Calculated properties

- Co4(HPO2Cl)(H2PO2)3Cl4·4H2O in P1: r2SCAN+U+rVV10 energy per unit area required to peel a layer from the bulk 9.4 meV/Å²
- orthorhombic PdSe2 in Pbca: r2SCAN+rVV10 energy per unit area required to peel a layer from the bulk 26.6 meV/Å²
- Co2TiSi4O12 in P-1: r2SCAN+U+rVV10 energy per unit area required to peel a layer from the bulk 15.3 meV/Å²
- ZrSI in Cmcm: r2SCAN+rVV10 energy per unit area required to peel a layer from the bulk 16.6 meV/Å²
- Pt2AlTe6 in P-31m: r2SCAN+D4 energy per unit area required to peel a layer from the bulk 25.9 meV/Å², E_exf (no vdW term) 7.61 meV/Å²
- Pd2Se3 in Pmmn: r2SCAN+rVV10 energy per unit area required to peel a layer from the bulk 19.4 meV/Å², E_exf (no vdW term) 3.74 meV/Å²
- C18H12N2O4Zn in P-1: r2SCAN+rVV10 energy per unit area required to peel a layer from the bulk 13.5 meV/Å², E_exfoliation 21 meV atom⁻¹, monolayer ionization potential 5.76 eV, monolayer EA 3.17 eV
- 1T-PtTe2: r2SCAN+rVV10 energy per unit area required to peel a layer from the bulk 25.7 meV/Å², E_exf (no vdW term) 6.18 meV/Å²
- alpha-GeTe in R3m: r2SCAN+D4 energy per unit area required to peel a layer from the bulk 21.7 meV/Å², E_exf (no vdW term) 11.1 meV/Å²
- Tl2S in P31m: r2SCAN+rVV10 energy per unit area required to peel a layer from the bulk 23.2 meV/Å², E_exfoliation 111 meV atom⁻¹, vacuum level shift ΔE_vac across the layer 0.01 eV
- BiI3 in R-3: r2SCAN+rVV10 energy per unit area required to peel a layer from the bulk 12.0 meV/Å², E_exfoliation 74 meV atom⁻¹, monolayer ionization potential 6.74 eV
- Ba2CaCu2Si2 in R-3m: r2SCAN+rVV10 energy per unit area required to peel a layer from the bulk 38.6 meV/Å², E_exf (no vdW term) 30.0 meV/Å²